GGA-PBEsol predicts that MnIr5 (Cmmm) has a total spin moment of 1.77 μB/formula unit.